Formula, Space group, Case, Functional, Remark, Result
MgMnGe, "P4/nmm, no. 129", -, r2SCAN, -, density 4.79 g/cm3; decomposition energy (negative if stable) -36 meV/atom; energy of cohesion 3.24 eV/atom; DOS at the Fermi level 0.29 per eV per atom
Sn4GeTe5, "I4, no. 79", "(100)-oriented surface, t_film = 4.9 Å", HSE06, -, calculated band-gap energy 0.9 eV
tetragonal SrHfO3, I4/mcm, Ni on Hf's site, HSE06, "The perfect crystal gains by a distortion that a defect or a carrier set off in another calculation, so it is probably unstable at 0 K, and these numbers are for the undistorted form", charge-state transition level (2+/0) referenced to the VBM 0.92 eV; charge-state transition level (2+/0) under the CBM 4.80 eV; charge-state transition level (0/1−) referenced to the VBM 1.26 eV; charge-state transition level (0/1−) under the CBM 4.46 eV; charge-state transition level (1−/2−) referenced to the VBM 1.54 eV; charge-state transition level (1−/2−) under the CBM 4.18 eV
GaAl2B2N5, "Imm2, no. 44", -, HSE06, -, mean atomic volume 9 Å³/atom